Computed values

hexagonal MnCoGe (P63/mmc) | r2SCAN | cell volume V: 76.32 Å³ | number of atoms in the cell: 6
NiInCr4S8 (F-43m) | r2SCAN | unit-cell volume (56 atoms): 1012 Å³ | volume per atom: 18.08 Å³